First-principles data

ScTlS2 (space group P3m1); r²SCAN+rVV10; unit cell volume (Z = 1): 98.92 Å³
NpPbK2Cl8 (space group P2/m); r²SCAN+rVV10; unit cell volume (12 atoms): 337.3 Å³
Li2UO4 (space group Cmmm); revPBE0 (remark: doubtful: it relaxed to a cell whose proportions differ from the given one's by over 8%); volume of the conventional unit cell: 189.2 Å³; number of atoms in the cell: 14
MgCdSi2P4 (space group I-4); PET-OMat-S (machine-learned potential); cell volume V: 342.7 Å³; number of atoms in the cell: 16
BiSr3O5 (space group Cc); r2SCAN; conventional cell volume: 1254 Å³; number of atoms in the cell: 72
PdSi (space group P213); PET-OMAD-S (machine-learned potential); volume of the unit cell (Z = 4): 111.3 Å³; volume per atom: 13.91 Å³
Fe2S3 (space group Imm2); r2SCAN; volume of the unit cell: 212.6 Å³; number of formula units Z: 2
CdNi4Y (space group F-43m); PBEsol; unit cell volume (Z = 4): 332.4 Å³
MgMnVTe3 (space group P-6c2); r2SCAN; unit-cell volume (12 atoms): 296.3 Å³
Pb3FeSeTe3 (space group R3m); PBEsol (remark: not the ground state); volume of the unit cell (hexagonal axes): 686.5 Å³; number of formula units Z: 3
PtErAs (space group P63/mmc); r2SCAN; conventional cell volume (12 atoms): 235.4 Å³
Li5ON (space group P63/mmc); r2SCAN; unit cell volume: 116.8 Å³; number of formula units Z: 2
Ni8VAs2 (space group Immm); PBEsol; volume of the conventional unit cell: 252.1 Å³; number of formula units Z: 2
Fe3Ni8 (space group Cmmm); r2SCAN; cell volume: 478.7 Å³; number of atoms in the cell: 44
NbS4I (space group C2/c); r²SCAN+rVV10; cell volume (Z = 4): 619.7 Å³; volume per atom: 25.82 Å³
Ni4Co2Fe6Mn3 (space group P-1); r2SCAN (remark: doubtful); unit cell volume: 178.0 Å³; number of formula units Z: 1
ThRb2Br4Cl2 (space group C2/m); r²SCAN+rVV10; unit-cell volume (Z = 2): 629.6 Å³; volume per atom: 34.98 Å³
Sn2Ni (space group Fm-3m); PET-OMat-S (machine-learned potential); unit cell volume (12 atoms): 248.9 Å³; volume per atom: 20.74 Å³
Y8MgAg2 (space group C2/m); r2SCAN; unit-cell volume: 638.7 Å³; number of formula units Z: 2
Os2K3O8 (space group C2/m); r2SCAN; cell volume: 441.7 Å³; number of formula units Z: 2; volume per atom: 16.99 Å³
AlCl3 (space group C2/m); r²SCAN+rVV10; conventional cell volume (16 atoms): 352.8 Å³; volume per atom: 22.05 Å³
ZrAl3-type Pd3Mg; r2SCAN; unit cell volume (Z = 4): 243.0 Å³
ordered Ba0.5Sr0.5CaCuN (space group Amm2); r²SCAN+D3(BJ)-ATM; cell volume V: 353.1 Å³; number of atoms in the cell: 16; volume per atom: 22.07 Å³
Cs2SI4 (space group I4/mmm); HISS; unit-cell volume: 726.9 Å³; number of formula units Z: 2
MnLi3Ge4As2 (space group Pmmn); r2SCAN; unit cell volume (20 atoms): 400.2 Å³
BiHf17Sn6O48 (space group P2); r2SCAN; unit cell volume: 1765 Å³; number of atoms in the cell: 144
Ta2CSe2 (space group R-3m); vdW-DF3-opt2; unit cell volume (hexagonal axes, 15 atoms): 260.2 Å³; volume per atom: 17.34 Å³
Zr2NbTe3SSe2 (space group Cm); HSE06+D3(BJ); volume of the unit cell (18 atoms): 434.4 Å³
PtSnTiTe6 (space group Cm); r2SCAN; volume of the conventional unit cell: 555.8 Å³; number of formula units Z: 2
Sr6SnO8 (space group Fm-3m); HSE06; volume of the conventional unit cell: 1042 Å³; number of atoms in the cell: 60
In5AlN6 (space group P31m); LDA; cell volume V: 170.0 Å³; number of atoms in the cell: 12
scheelite HfGeO4; r2SCAN; volume of the unit cell (Z = 4): 246.2 Å³; volume per atom: 10.26 Å³